Calculated properties

| formula | symmetry | theory | result | experiment |
|---|---|---|---|---|
| Cd2ScTaO6 | P21/c | r2SCAN | energy above hull 0.0 meV/atom; cohesive energy 5.71 eV/atom; density 7.59 g/cm³; formation energy with spin-orbit coupling -2.593 eV/atom | - |
| C20H13Br2P | P-1 | r²SCAN+rVV10 | energy above hull 219 meV/atom; cohesive energy 5.25 eV/atom; density 1.79 g/cm³ | - |
| C6H13HgNO2Se | P21 | r²SCAN+rVV10 | energy above hull 165 meV/atom; cohesive energy 4.04 eV/atom; density 2.76 g/cm³; formation energy with spin-orbit coupling -0.268 eV/atom | - |
| ZrSnSeS3 | Pmn21 | r²SCAN+rVV10 | energy above hull 78 meV/atom; cohesive energy 4.62 eV/atom; density 4.42 g/cm³; formation energy with spin-orbit coupling -1.058 eV/atom | - |
| Sr2CoTaO6 | Fm-3m | r²SCAN+U | energy above hull 0.0 meV/atom; density 7.23 g/cm³; formation energy with spin-orbit coupling -2.869 eV/atom | - |
| MgGeF6 | Fm-3m | r2SCAN | energy above hull 14 meV/atom; cohesive energy 4.48 eV/atom; density 3.28 g/cm³ | - |
| high-temperature hexagonal BaAl2O4 | - | r2SCAN | energy above hull 0.0 meV/atom; cohesive energy 6.26 eV/atom; density 4.06 g/cm³ | BaAl2O4 (P63): density 3.99 g/cm³ |
| Tl4MnCl6 | P4/mnc | r²SCAN+U+rVV10 | energy above hull 9 meV/atom; density 5.91 g/cm³; formation energy with spin-orbit coupling -1.232 eV/atom | - |
| Cd2PdCl8 | C2/m | r²SCAN+rVV10 | energy above hull 93 meV/atom; cohesive energy 2.57 eV/atom; density 3.67 g/cm³ | - |
| Bi4Mg(P2O7)4 | P1 | r2SCAN | energy above hull 70 meV/atom; cohesive energy 4.97 eV/atom; density 4.39 g/cm³; formation energy with spin-orbit coupling -2.055 eV/atom | - |
| ordered W0.5Mo0.5TeSe | P3m1 | r²SCAN+rVV10 | energy above hull 53 meV/atom; cohesive energy 4.54 eV/atom; density 8.33 g/cm³; formation energy with spin-orbit coupling -0.390 eV/atom | - |
| Ba2CuIrO6 | I4/mmm | r2SCAN | energy above hull 14 meV/atom; cohesive energy 5.01 eV/atom; density 7.83 g/cm³; formation energy with spin-orbit coupling -1.802 eV/atom | - |